Calculated properties

formula	symmetry	functional	bulk modulus [GPa]
SSc3Zn	Pm-3m	LDA	86